DFT results

| formula | symmetry | system | theory | result |
|---|---|---|---|---|
| olivine-type GeMg<sub>2</sub>Se<sub>4</sub> | - | - | vdW-DF2 | mean atomic volume 26.2 Å3/atom |
| yttrium rhodium silicide Y<sub>2</sub>Rh<sub>3</sub>Si<sub>5</sub> | #15 | - | DFT-r2SCAN | mean atomic volume 16.3 Å3/atom |
| KY2CuS4 | Cmcm | (001) surface, ending in S over Y, from the bulk band edges | DFT-HSE06 | surface electron affinity 3.73 eV |
| Ga3As2Sb | Pmn21 | - | DFT-PBEsol | lowest zone-center optical phonon frequency (negative if imaginary) 46.85 1/cm; orientation-averaged phonon thermal conductivity at room temperature 16.35 W/mK; average κ<sub>L</sub> at room temperature (isotopically pure) 16.58 W/mK |
| barium aluminum selenide BaAl<sub>2</sub>Se<sub>4</sub> | #125 | - | r²SCAN+rVV10 | m<sub>e</sub>* (∥ ab) 0.53 mₑ; effective electron mass in the c direction 0.33 mₑ |
| manganese indium tin oxide MnIn<sub>2</sub>SnO<sub>6</sub> | #146 | - | r²SCAN-L | N(E) within ~0.2 eV of E<sub>F</sub> 0.205 states/eV per atom; spin polarisation near the Fermi level 97.77 %; highest spin magnetic moment among all atomic sites 4.498 μ_B |
| Ca-Pd-In compound CaPd<sub>4</sub>In<sub>2</sub> | #140 | - | DFT-PBEsol | mean atomic volume 19.3 Å3/atom |
| In2Mo3O12 | Pbcn | - | DFT-r2SCAN | convex hull distance ΔE<sub>hull</sub> 0.0 meV atom⁻¹; cohesive energy E<sub>c</sub> 5.32 eV/atom; mass density 3.74 g/cm³ |
| Nb-Au compound Nb<sub>2</sub>Au | #69 | - | DFT-r2SCAN | elastic constant C<sub>44</sub> 57.1 GPa; elastic constant C<sub>55</sub> 93.7 GPa; elastic constant C<sub>66</sub> 32.3 GPa |
| Ca-Au-Ga compound CaAu<sub>3</sub>Ga<sub>2</sub> | #194 | - | DFT-r2SCAN | mean atomic volume 19.4 Å3/atom |
| scandium vanadium oxide Sc<sub>6</sub>VO<sub>12</sub> | #148 | - | DFT-r2SCAN | incompressibility K 140 GPa |
| scandium silicide Sc<sub>2</sub>Si<sub>3</sub> | #44 | - | rSCAN | calculated VBM–CBM gap 0.00 eV |